Calculated properties

When Zr5Si3(0001) on GaGeTe(0001) is calculated with r2SCAN+rVV10, the shortest interatomic distance across the interface is 2.82 Å and the interfacial dipole shift is -1.78 eV.
When MnSeO4·5H2O [P-1] is calculated with r2SCAN+U+rVV10, the magnetic moment per atom is 0.24 μB per atom.
When BiSb3S3 [R-3m] (-1% biaxial strain in the (0001) plane) is calculated with rVV10, the mean atomic volume is 27.8 A^3/atom.
When Mn8O13F3 [P1] is calculated with HSE, the computed band gap is 0.06 eV.
When Ti6ZnSb [Pm-3] is calculated with r²SCAN, the mean atoms-in-molecules (AIM) charge on Ti is 0.57 e, the mean atoms-in-molecules (AIM) charge on Zn is -1.59 e and the mean atoms-in-molecules (AIM) charge on Sb is -1.83 e.
We ran r²SCAN on K2TiF6 [P-3m1] and found that its percent a-axis strain at 1% volumetric strain is 0.28 and its Δc/c (%) per 1% ΔV/V is 0.43.
When Ba on Al's site in amorphous HfAl2O5 (mean over sites) is calculated with r²SCAN (remark: the same calculation in HSE06 failed its lab check; a learned potential made the glass), the acceptor ionization energy (0/-) is 0.52 eV.
We ran r²SCAN on Nb4AlC2P [P-6m2] and found that its B0 is 197 GPa.
We ran r2SCAN+rVV10 on AlCl3 [C2/m] and found that its elastic stiffness constant C11 is 81.6 GPa, its elastic stiffness constant C12 is 24.2 GPa, its elastic stiffness constant C13 is 4.2 GPa, its elastic stiffness constant C22 is 82.8 GPa, its elastic stiffness constant C23 is 3.7 GPa and its elastic stiffness constant C33 is 27.5 GPa.
When AlSc2In [Pmmm] is calculated with GGA-PBEsol, the lowest q = 0 optical phonon frequency ν_opt (minus sign if imaginary) is 129.9 cm^-1, the λe-ph is 0.228 and the average distance an electron travels between collisions at room temperature is 5.935 nm.
When BaSrCe2O6 [P21/m] is calculated with r²SCAN, the computed band gap is 2.54 eV.
When MnFe2Si3 [Cmmm] (on the lattice of MnFe2Ge3) is calculated with PBEsol+DMFT, the max. long-lived d moment (PM state) is 2.249 μ_B and the largest instantaneous d-electron local moment is 2.747 μ_B.
We ran r2SCAN shifted to the HSE06 gap on BaTiO3 [P-3m1] and found that its real part of the refractive index at 589 nm with the electric field perpendicular to c is 2.29 and its refractive index n in the crystallographic c direction at λ = 589 nm is 2.33. As measured, BaTiO3 (P4mm) has a refractive index of 2.4 (single crystal, at 633 nm, in the basal plane) and a refractive index of 2.4 (at 500 nm, along c).
We ran rev-vdW-DF2 on AuCl3 [P21/c] (+1% biaxial strain in (001), no Poisson relaxation) and found that its elastic strain energy is -0.043 meV atom⁻¹ and its mean in-plane normal stress in the tension-positive convention is 0.260 GPa.
When CaMgPt2Al [I-4m2] is calculated with r²SCAN (remark: metallic, and in good metals electrons carry most of the heat), the κel at room temperature from the Wiedemann–Franz relation is 77 W/m-K, the bulk-to-shear modulus ratio is 3.34, the longitudinal wave velocity is 4.08 km s⁻¹, the transverse elastic wave velocity vt is 1.89 km s⁻¹, the Debye-averaged speed of sound is 2.12 km s⁻¹, the Debye temperature θD is 235 K and the amorphous limit of the lattice thermal conductivity is 0.60 W/m-K.
We ran r²SCAN on LaCu3Al5 [Cmcm] and found that its mean atoms-in-molecules (AIM) charge on La is 1.53 e, its mean atoms-in-molecules (AIM) charge on Cu is -2.35 e and its mean atoms-in-molecules (AIM) charge on Al is 1.10 e.
We ran r2SCAN+rVV10 on B13C2(0001) on NbGa3(101) and found that its work of interfacial separation is 3.82 J m-2 and its shortest interatomic distance across the interface is 2.15 Å.
We ran r2SCAN+rVV10 on inverse perovskite Nd3SnN and found that its real part of the dielectric constant at a wavelength of 633 nm is 3.9 and its ε2 at 633 nm is 14.
We ran r2SCAN+U on PtCrO2 [R-3m] and found that its ΔHf is -1.65 eV per atom.
We ran r2SCAN+rVV10 on Ba2SBr2 [R-3m] (on the lattice of Pb2SBr2) and found that its second-order elastic constant C33 is 72.59 GPa, its second-order elastic constant C44 is 28.85 GPa and its Poisson's ratio νH in the Hill approximation is 0.380.
When SrRhPdSi2 [I-4m2] is calculated with r²SCAN, the reflectance trough wavelength is 450 nm and the reflectivity at the dip wavelength is 32 %.
We ran r2SCAN+rVV10 on Os(0001) on LaAlO3(10−10) (rhombohedral perovskite structure) and found that its separation between the metal and substrate slabs is 2.01 Å.
We ran r²SCAN on Li2ZnBr4 [Pnma] and found that its average on-site force constant of Li is 17 N/m, its average on-site force constant of Zn is 110 N/m and its average on-site force constant of Br is 61 N/m.
When CdHg4Se4Te [Cm] is calculated with Stillinger-Weber (force field), the lowest q = 0 optical phonon frequency ν_opt (minus sign if imaginary) is 44.92 cm^-1.
We ran r2SCAN+U on Fe2P2O7 [P21/c] and found that its AFM–PM transition temperature TN is 11 K, its magnetic transition temperature from mean-field theory (MFT) is 18 K, its ΘCW is -0.99 K, its spin-wave bandwidth is 3.6 meV, its fastest spin-wave speed is 0.83 km s⁻¹ and its spin-wave velocity along the slowest direction is 0.19 km s⁻¹.
We ran r2SCAN+rVV10 with HSE06 band edges on Ag incorporated on the W sublattice in 2H-WSe2 [P63/mmc] (at the chemical potential limit most favorable to the defect) (remark: further charges may be stable) and found that its formation energy E_f of the defect with charge +2 for a Fermi level at the top of the valence band is 3.88 eV, its formation energy E_f of the defect with charge +1 for a Fermi level at the top of the valence band is 3.57 eV, its formation energy E_f of the defect with charge 0 for a Fermi level at the top of the valence band is 3.75 eV, its formation energy E_f of the defect with charge -1 for a Fermi level at the top of the valence band is 4.44 eV, its formation energy E_f of the defect with charge -2 for a Fermi level at the top of the valence band is 5.58 eV and its formation energy E_f of the defect with charge -3 for a Fermi level at the top of the valence band is 7.21 eV.
We ran r2SCAN+rVV10 on a (10-12)-oriented TbAl3Cl12 surface [P3112] (terminated by Cl over 2 Cl, from the bulk band edges) (remark: 4f levels left out) and found that its surface electron affinity χ is 3.73 eV.
We ran LDA on MgHf4Zr5 [P4/mmm] and found that its electronic density of states near the Fermi level (within about 0.2 eV) is 1.331 states/eV per atom.
We ran rVV10 on B2Cl3I3 [P-6] and found that its lowest q = 0 optical phonon frequency ν_opt (minus sign if imaginary) is 34.02 cm^-1.
We ran r²SCAN on NiPtZn3 [C2/c] and found that its volume-normalized absorption cross section of a small nanosphere in water (400–700 nm) is 19 μm²/μm³ and its volume-normalized absorption cross section of a small nanosphere in water (700–1350 nm) is 5.2 μm²/μm³.
We ran a learned potential, quasi-harmonic to first order, on a structure that the potential relaxed and DFT didn't on Cd2Mn3O8 [C2/m] and found that its orientationally averaged coefficient of linear thermal expansion α at room temperature from a machine-learned interatomic potential is 6.4 ×10⁻⁶ K⁻¹, its average coefficient of linear thermal expansion between 300 and 1000 K from a machine-learned interatomic potential is 7.9 ×10⁻⁶ K⁻¹, its average Grüneisen parameter at room temperature from a machine-learning potential is 1.08 and its thermal pressure coefficient at room temperature from a machine-learning potential is 2.97 MPa/K.
When Pb3SeTe2 [P-3m1] is calculated with r²SCAN, the mean atomic volume is 33.0 A^3/atom.